Calculated properties

1. monoclinic WCoP (P2$_1$/m, No. 11): r2SCAN meta-GGA energy above hull 22 meV/atom, cohesive energy 5.71 eV/atom, states at Fermi level 0.39 per eV per atom, unenhanced Sommerfeld coefficient 2.76 mJ/(mol K²), density 12.64 g/cm³, formation energy with spin-orbit coupling -0.335 eV/atom